Calculations on YLa2Mg [P4mm, no. 99] with GGA-PBEsol yield a density of states within about 0.2 eV of the Fermi energy of 1.253 states/eV per atom, a ⟨vF⟩ of 2.853 10⁵ m/s, a VRH shear modulus G of 21.27 GPa, a Young's modulus (Voigt–Reuss–Hill average) of 52.63 GPa, a C11 of 60.84 GPa and a C12 of 10.67 GPa.

Calculations on YNiBi (100) on lead sulfide (100) with r²SCAN+rVV10 yield a work of separation of 1.12 J/m2 and a minimum interfacial distance of 2.28 angstrom.

Calculations on Lu2GeO5 [P21/c, no. 14] (at 600 K) with r²SCAN yield a phonon frequency at 50% of cumulative κ_lat (grain size 100 nm) of 54 1/cm and a phonon frequency at 90% of cumulative κ_lat (grain size 100 nm) of 220 1/cm.

With r²SCAN+rVV10, we obtain for a 2D slab of TaHfS2Se2 [Cm, no. 8] (1 layer) a density of states within about 0.2 eV of the Fermi energy of 0.373 states/eV per atom.

With r²SCAN+SOC, we obtain for electrons in the conduction band of Sn3S4 [R-3m, no. 166] (remark: The undoped crystal's own electrons and holes change the coefficient by 10 μV/K or more up to 10²¹ per cm³ at 300 K, up to 10²¹ at 600 K and up to 10²¹ at 900 K, and the second set's often at heavier doping and lower temperature too. Those values, of which some even have their sign reversed, hang on the overlap, and on giving electrons and holes the same relaxation time. r2SCAN can close a real gap. HSE06 gives these bands no gap) a thermoelectric power (TEP) at 600 K with doping of 1e+18 per cubic centimetre of 10 uV/K, a thermoelectric power (TEP) at 600 K with doping of 1e+19 per cubic centimetre of 10 uV/K, a thermoelectric power (TEP) at 600 K with doping of 1e+20 per cubic centimetre of 9 uV/K and a thermoelectric power (TEP) at 600 K with doping of 1e+21 per cubic centimetre of -6 uV/K.

Calculations on In20Ni11Y4 [C2/m, no. 12] with r²SCAN yield an unscreened free-carrier plasma energy ħω_p of 3.37 eV, a smallest principal Drude plasma energy ħω_p of 1.88 eV, an energy of the lowest-lying plasmon of 12.64 eV, an opaque-surface solar absorptance α_sol of 41 %, a light transmittance τv of a 10 nm layer of 23 % and a spectral width of the indefinite-permittivity range of 0.00 eV.

With r²SCAN, we obtain for SnIn3Rh3 [R-3m, no. 166] a ΔHf of -0.42 eV/atom.

Calculations on Nb2Ti [Cmcm, no. 63] with GGA-PBEsol yield a volume per atom of 17.1 Å^3/atom.

Calculations on Rh2ScCa [P4/mmm, no. 123] with r²SCAN yield a ΔHf of -0.72 eV/atom.

With r²SCAN+rVV10, we obtain for Pm-3m TiRu(111) on P21/m PbTi3O7(001) a minimum interfacial distance of 1.93 angstrom and an interface dipole of 0.52 eV.

Calculations on ZrSrN2 [R-3m, no. 166] with r²SCAN yield a modulus of elasticity in shear of 117 GPa, a Young's modulus of elasticity of 283 GPa, a lateral contraction ratio ν of 0.21, a density of 5.89 g cm⁻³, a bulk modulus B of 162 GPa and a universal anisotropy factor AU of 0.08.

Calculations on PdCu2Se4 [Imma, no. 74] with r²SCAN yield a closest Cu–Se contact distance of 2.37 angstrom and a closest Pd–Se contact distance of 2.52 angstrom.